Compound  Space group  Functional  Result
La3Au4Si4  P-4m2  r²SCAN  magnetic moment per atom 0.00 μ_B/atom
Cu on Pd(100) at −2% strain, at 340 K and 0.2 ML/s  -  PBE hop and exchange barriers with kinetic Monte Carlo  fraction of atoms exchanged into the seed layer 0.0 %